compound	symmetry	case	theory	remark	result
Heusler Pd2ZrIn	-	-	r2SCAN meta-GGA	-	ħω_p 4.42 eV; vF,rms 4.51 ×10⁵ m/s; ρλ 12.0 ×10⁻¹⁶ Ω m²
Y6TeO12	R-3, rhombohedral	Cl-for-O substitution (Cl_O), 18f site, fractional coordinates 0.04, 0.18, 0.89	r²SCAN with HSE06 band edges	-	E(+1/-1) - E_VBM 3.06 eV; E_CBM - E(+1/-1) 1.68 eV
Th(111) [Fm-3m]/WS2(0001) [P63/mmc] interface	-	-	r²SCAN+rVV10	-	closest atomic contact across the interface 2.88 Å; interface dipole -0.90 eV
WRuCo2	I-4m2, tetragonal	-	r2SCAN meta-GGA	-	crystal density 13.20 g cm⁻³; mean nearest-neighbour distance 2.609 Å; a-axis lattice constant 3.690 Å; cell parameter along the c axis 7.440 Å; average nearest-neighbor distance at the 12-coordinate Co site 2.616 Å
Sn4Ge2Si3C3	P1, triclinic	-	MACE-MPA-0 (machine-learned potential)	-	bulk modulus K 82 GPa
Pd2P2O7 (palladium pyrophosphate)	C2/c, monoclinic	-	r²SCAN + spin-orbit coupling	The undoped crystal's own electrons and holes change the coefficient by 10 μV/K or more up to 10¹⁹ per cm³ at 900 K, and the second set's often at heavier doping and lower temperature too. Those values, of which some even have their sign reversed, hang on the gap, and on giving electrons and holes the same relaxation time. r2SCAN usually makes a gap too narrow. HSE06 gives these bands a gap of 2.85 eV; The holes are so heavy that they may hop rather than move in bands, which the calculation assumes	Seebeck coefficient α at 600 K without doping -873 μV/K; Seebeck coefficient α at 900 K without doping -609 μV/K
Mg3PdBi	P21/m, monoclinic	-	r2SCAN meta-GGA	-	density of states at the Fermi energy 0.30 per eV per atom
FeCoPt2	P4/mmm, tetragonal	-	r2SCAN meta-GGA	-	density of states at the Fermi energy 0.42 per eV per atom
YOF (yttrium oxyfluoride)	Pnma, orthorhombic	missing O atom (v_O)	r²SCAN with HSE06 band edges	-	emission FWHM at 300 K for hole capture in charge state +1 0.77 eV
CdHg4Se2Te3	C2/m, monoclinic	under 1.5 GPa	DFT (PBEsol)	-	average volume per atom 24.9 Å^3/atom
Cs2RbAsO4	Imm2, orthorhombic	-	r2SCAN meta-GGA	-	NN As–O separation 1.70 Å; NN Rb–O separation 2.63 Å; NN Cs–O separation 2.91 Å
Ni2Nb9S6	P-62m, hexagonal	-	r2SCAN meta-GGA	-	unscreened plasma energy of the conduction electrons 1.41 eV; lowest bare plasma energy over all polarisations 0.78 eV; ħω of the lowest plasmon 8.88 eV; opaque-surface solar absorptance α_sol 48 %; VLT (10 nm film) 24 %; bandwidth of hyperbolic dispersion 0.00 eV